compound  space group  method  remark  result
Ta-Ni compound Ta5Ni  P4/mmm, No. 123  MACE-MPA-0 (machine-learned potential)  -  conventional cell volume (6 atoms) 102.3 Å³
perovskite NaMnF3  -  revTPSS  -  volume of the unit cell (20 atoms) 257.8 Å³
B2NAs  R3m, No. 160  PET-OMat-S (machine-learned potential)  -  unit cell volume (hexagonal axes) 119.1 Å³; number of formula units Z 3; volume per atom 9.927 Å³
3C-SiC  -  GGA-PBEsol  -  cell volume 83.34 Å³; number of atoms in the cell 8
In2BiSe2S2  Imma, No. 74  r²SCAN  -  volume of the conventional unit cell 774.6 Å³; number of formula units Z 4
Pb4SnSe2Te3  I4mm  PET-OMat-S (machine-learned potential)  -  unit-cell volume (Z = 2) 658.9 Å³; volume per atom 32.95 Å³
CdMnSe2 (cadmium manganese selenide)  Pmm2, No. 25  r²SCAN  not the ground state  cell volume (Z = 3) 326.6 Å³; volume per atom 27.22 Å³
Ti3VS8 (titanium vanadium sulfide)  Immm, No. 71  GGA-PBEsol  -  cell volume (24 atoms) 440.4 Å³
CaPtP (calcium platinum phosphide)  Pmc2_1, No. 26  r²SCAN  -  unit-cell volume 236.7 Å³; number of atoms in the cell 12
K4ZnBiAs (potassium zinc bismuth arsenide)  R3m, No. 160  GGA-PBE  -  unit cell volume (hexagonal axes, 21 atoms) 878.0 Å³
Hf-Zr-Cu compound HfZrCu2  P4mm, No. 99  LDA  -  cell volume V 64.26 Å³; number of formula units Z 1
Ir-Ni-Cu-Au compound Ir2Ni10Cu3Au  Pmmm, No. 47  GGA-PBEsol  -  unit-cell volume 183.9 Å³; number of atoms in the cell 16